First-principles data

r²SCAN predicts that W2Si3Ge (Amm2) has a unit cell volume (12 atoms) of 166.0 Å³.
r²SCAN predicts that Mg4B6O13 (I-43m) has a unit cell volume of 418.6 Å³, a number of formula units Z of 2 and a volume per atom of 9.100 Å³.
r²SCAN predicts that PtCoLa$_3$ (P2$_1$/c, no. 14) has a unit cell volume (20 atoms) of 525.8 Å³.
GGA-PBEsol gives PbZnLu$_6$C$_2$ (P4/mmm, no. 123) a unit cell volume (10 atoms) of 207.3 Å³.
PBE+D3 predicts that Cd$_3$BaO$_4$ (Pm$\bar{3}$m, no. 221) has a unit cell volume of 128.0 Å³ and a number of formula units Z of 1.
rSCAN predicts that ZnCsAs (P4/nmm, no. 129) has a unit cell volume (Z = 2) of 172.1 Å³.
r2SCAN+D3(BJ)-ATM+SOC gives CuCdPt$_2$ (P4/mmm, no. 123) a unit cell volume (Z = 1) of 60.08 Å³.
GGA-PBEsol predicts that ordered Cd$_{0.25}$Hg$_{0.75}$SnS (Cm, no. 8) has a unit cell volume (24 atoms) of 608.1 Å³.
PET-MAD-S 1.6+D3(BJ) (machine-learned potential) predicts that ordered GaSe$_{0.5}$S$_{0.5}$ (P6$_3$mc, no. 186) has a unit cell volume (8 atoms) of 182.8 Å³.
r²SCAN predicts that Al$_8$Fe$_3$ (C2/c, no. 15) has a unit cell volume (44 atoms) of 596.2 Å³.
PBEsol+D3(BJ) gives SiGe$_2$P$_3$ (P$\bar{1}$, no. 2) a unit cell volume (12 atoms) of 235.9 Å³.
r²SCAN predicts that InCd$_2$CuS$_4$ (Fmm2, no. 42) has a unit cell volume (Z = 4) of 744.7 Å³ and a volume per atom of 23.27 Å³.
PET-OMAD-S (machine-learned potential) gives La2AgGa3 (P3m1) a unit cell volume of 136.6 Å³ and a number of atoms in the cell of 6.
HSE06 predicts that Y6AlSnC2 (Fm-3m) has a unit cell volume (40 atoms) of 927.2 Å³.
revTPSS gives Heusler MnRu$_2$Si (Fm$\bar{3}$m, no. 225) a unit cell volume (Z = 4) of 200.5 Å³ and a volume per atom of 12.53 Å³.
HSE06 gives NbCrSr$_2$O$_6$ (C2/m, no. 12) (remark: not the ground state) a unit cell volume of 243.3 Å³ and a number of atoms in the cell of 20.